r²SCAN+U gives K2Co(SeO4)2·2H2O [P-1, #2] a net magnetic moment of 0.00 μB per atom.
r²SCAN predicts that H2KO2P [C2/c, #15] has a density of 2.05 g/cm³ and a cohesive energy of 3.88 eV/atom.
r²SCAN gives BaBr6O2U [P-1, #2] a density of 4.44 g/cm³, an energy above competing phases of 9 meV/atom and a cohesive energy of 4.06 eV/atom.
PBEsol+DMFT at 600 K predicts that Cu4FeLiO8 [F-43m, #216] (double counting: following, kelvin: 600) has a magnetic ions' share of the states at the poorer edge of the gap by DMFT, taken as 0 if there is no gap or a wide band sets it of 36 %.
HSE06 gives Li3O4Sb [C2/c, #15] a calculated band gap of 4.82 eV.
HSE06 defect energies in mass action predicts that 4H-SiC, doped with 10^20.15 cm⁻³ Al, grown at 2200 °C with anion share 0.8 (remark: in holes, at the solubility limit) has a log10 of the doping limit per cm³ of 19.33.
LDA gives NbMoSeS2 [P21/m] (compare: mixture) a volume in LDA of 17.21 Å³ per atom and a formation energy in LDA of -0.982 eV per atom.
PET-OMAD-S (machine-learned potential) gives AsPtY [F-43m, #216] a lowest optical phonon at the zone centre (negative if imaginary) of 120.4 cm⁻¹.